First-principles data

r2SCAN+rVV10 predicts that AlCrO4F (space group C2/m, no. 12) has a unit-cell volume (28 atoms) of 360.4 Å³.
DFT (r2SCAN) predicts that PtSO4 (space group Pccm) has a unit-cell volume of 161.5 Å³ and a number of atoms in the cell of 12.
r2SCANh gives KAlS2 (space group P-4m2, no. 115) a unit-cell volume (4 atoms) of 103.8 Å³.
DFT-PBE predicts that Pd3Pb2S2 (space group Cmmm, no. 65) has a unit-cell volume (14 atoms) of 310.5 Å³.
DFT (r2SCAN) predicts that Sc2Be3Zn (space group P63/mmc, no. 194) has a unit-cell volume (12 atoms) of 165.4 Å³.
optB88-vdW gives GaSb3Se4Te2 (space group R3m, no. 160) a unit-cell volume (hexagonal axes) of 864.9 Å³, a number of formula units Z of 3 and a volume per atom of 28.83 Å³.
DFT (r2SCAN) predicts that Ni9H (space group P-3m1) has a unit-cell volume (Z = 1) of 96.60 Å³.
DFT-PBE predicts that Fe2Co2PdPtNi2 (space group R3m, no. 160) has a unit-cell volume (hexagonal axes) of 302.5 Å³ and a number of atoms in the cell of 24.
SevenNet-0 (machine-learned potential) predicts that HgRuPBi (space group R3m, no. 160) has a unit-cell volume (hexagonal axes, Z = 3) of 272.8 Å³ and a volume per atom of 22.73 Å³.
PBE+D3(BJ) predicts that In2O2ClBr (space group Pmm2, no. 25) has a unit-cell volume of 124.7 Å³ and a number of formula units Z of 1.
DFT (r2SCAN) predicts that LiGa3 (space group P63/mmc, no. 194) has a unit-cell volume (Z = 2) of 130.3 Å³ and a volume per atom of 16.29 Å³.
hybrid DFT (HSE06) predicts that α-PbO2 (space group Pbcn) has a unit-cell volume of 162.0 Å³, a number of atoms in the cell of 12 and a volume per atom of 13.50 Å³.
DFT (r2SCAN) gives MnCo7 (space group Fm-3m, no. 225) a unit-cell volume of 357.1 Å³ and a number of formula units Z of 4.
MACE-MPA-0+D3(BJ) (machine-learned potential) gives wolframite-type nickel molybdate (remark: not the ground state) a unit-cell volume (12 atoms) of 130.8 Å³.
DFT-PBEsol predicts that MgCdZn2S4 (space group Amm2, no. 38) has a unit-cell volume of 341.2 Å³ and a number of formula units Z of 2.
DFT-PBEsol gives Hf2Pd (space group I4/mmm, no. 139) a unit-cell volume of 112.3 Å³ and a number of formula units Z of 2.